With r2SCAN meta-GGA, we obtain for TiNiRhAu (space group Pmmm) a mean interband ε2 from 800 to 2500 nm of 31.
With r2SCAN meta-GGA, we obtain for ZrTiGa (space group P4/nmm) a mean interband ε2 from 800 to 2500 nm of 27.
With r2SCAN meta-GGA, we obtain for Ru2Rh3Pt4 (space group C2/m) a mean interband ε2 from 800 to 2500 nm of 114.
Calculations on SmScGe (space group I4/mmm) with r2SCAN meta-GGA yield a mean interband ε2 from 800 to 2500 nm of 16.
With r2SCAN meta-GGA, we obtain for ZrRuZn2 (space group Pmmn) a mean interband ε2 from 800 to 2500 nm of 26.
With r2SCAN meta-GGA, we obtain for NiCuAuZn (space group Pmmm) a mean interband ε2 from 800 to 2500 nm of 35.
Calculations on WMn4Al3 (space group P4/mmm) with r2SCAN meta-GGA yield a mean interband ε2 from 800 to 2500 nm of 30.
Calculations on CaHfZrIr2 (space group I-4m2) with r2SCAN meta-GGA yield a mean interband ε2 from 800 to 2500 nm of 20.
Calculations on Ag5Au2Ga2 (space group C2/m) with r2SCAN meta-GGA yield a mean interband ε2 from 800 to 2500 nm of 37.
With r2SCAN meta-GGA, we obtain for Zr2Rh2Au (space group P4/mbm) a mean interband ε2 from 800 to 2500 nm of 44.
With r2SCAN meta-GGA, we obtain for ZrCo2Zn (space group P4/mmm) a mean interband ε2 from 800 to 2500 nm of 46.
With r2SCAN meta-GGA, we obtain for Cu3Co3Se8 (space group R-3m) a mean interband ε2 from 800 to 2500 nm of 21.
Calculations on Sr2NiP2 (space group C2/m) with r2SCAN meta-GGA yield a mean interband ε2 from 800 to 2500 nm of 9.3.
With r2SCAN meta-GGA, we obtain for Y7Ir2Te2 (space group Imm2) a mean interband ε2 from 800 to 2500 nm of 29.
Calculations on Cu2IrS4 (space group Imma) with r2SCAN meta-GGA yield a mean interband ε2 from 800 to 2500 nm of 21.
Calculations on MnAg3Au4 (space group I4/mmm) with r2SCAN meta-GGA yield a mean interband ε2 from 800 to 2500 nm of 22.
Calculations on Mo2RuSi (space group Immm) with r2SCAN meta-GGA yield a mean interband ε2 from 800 to 2500 nm of 20.
Calculations on Mg3AuAl3Si2 (space group P-62m) with r2SCAN meta-GGA yield a mean interband ε2 from 800 to 2500 nm of 17.
With r2SCAN meta-GGA, we obtain for BaAg2AuIn (space group Imm2) a mean interband ε2 from 800 to 2500 nm of 37.
With r2SCAN meta-GGA, we obtain for HoZnSn2 (space group P4/nmm) a mean interband ε2 from 800 to 2500 nm of 28.
With r2SCAN meta-GGA, we obtain for EuPdP (space group P6_3/mmc) a mean interband ε2 from 800 to 2500 nm of 21.
With r2SCAN meta-GGA, we obtain for YAgGa2 (space group Cmcm) a mean interband ε2 from 800 to 2500 nm of 30.
With r2SCAN meta-GGA, we obtain for Sc4Ni2Pt (space group R-3m) a mean interband ε2 from 800 to 2500 nm of 37.
Calculations on LaYbOs2Si2 (space group P4mm) with r2SCAN meta-GGA yield a mean interband ε2 from 800 to 2500 nm of 23.